Computed values

r²SCAN gives SrAg2SnO4 (P-1, No. 2) a density of 6.17 g/cm³, an energy above competing phases of 54 meV/atom and a cohesive energy of 4.32 eV/atom.

r²SCAN gives CaLaON (P4/mmm, No. 123) an electron density of states mass of 0.50 m_e, an effective density of conduction states at 300 K of 9e+18 per cm³, a distance to the next conduction band of 2.25 eV, a hole mass of 0.63 m_e, a hole density of states mass of 1.4 m_e and an effective density of valence states at 300 K of 4.3e+19 per cm³.

r²SCAN predicts that Fe2ZnC (R3m, No. 160) has a net magnetic moment of 0.8 μB per atom.

HSE06+D3 predicts that NbS3-I (P-1, No. 2) (+1.6% biaxial strain in the (001) plane, other dimensions held) has a mean distance to the nearest neighbour of 2.231 Å, a shortest distance from S to its first shell of neighbours of 1.989 Å and a longest distance from S to its first shell of neighbours of 2.681 Å.

r2SCAN+rVV10 predicts that glassy Ta13.1Al10.2Hf9.5O67.2 (remark: a learned potential made the glass) has a harmonic heat capacity (500 K) of 0.400 J/(g K) and a harmonic heat capacity (600 K) of 0.416 J/(g K).

r2SCAN+U predicts that VP4O12 (C2/c, No. 15) has an energy above hull of 29 meV/atom and a density of 2.80 g/cm³.

HSE predicts that B substituting for Al or Ga at the Al0.5Ga0.5As/GaAs(001) interface (1.56×10¹⁴ per cm²) has a segregation energy (from the interior of GaAs) of 0.00 eV, a segregation energy (from the interior of Al0.5Ga0.5As) of -0.04 eV, a partition energy (inside Al0.5Ga0.5As less inside GaAs) of 0.04 eV and a shift of the band offsets (Al0.5Ga0.5As less GaAs) of 0.00 eV.

r²SCAN predicts that LaYbO3 (Pnma, No. 62) has a mean Bader charge (La) of 2.11 e, a mean Bader charge (Yb) of 2.11 e and a mean Bader charge (O) of -1.41 e.

r²SCAN gives perovskite SrVO3 a net magnetic moment of 0.2 μB per atom.

r2SCAN+U predicts that Li6Fe2O7 (P-1, No. 2) has an electron mass (at 10° from the normal to the ab plane) of 1.4 m_e, an electron mass (at 18° from a) of 6.5 m_e and an electron mass (at 18° from the normal to the ac plane) of 20 m_e.

r²SCAN gives AgMgP2O7 (C2) a Neel temperature of 28 K, a mean field temperature of 47 K, a Curie Weiss temperature of -43 K, a magnon bandwidth of 25 meV, a fastest magnon speed of 18 km/s and a slowest magnon speed of 2.3 km/s.

r2SCAN and r2SCAN+rVV10 gives Sr2SiTe2S2 (P2_1/m, No. 11) a highest polar longitudinal frequency of 518 cm-1.